Computed values

* PdPt4S5 in P42/mmc, temperature: 300: DFT (r2SCAN) r2SCAN BTE lattice thermal conductivity along c at 300 K 27.44 W/mK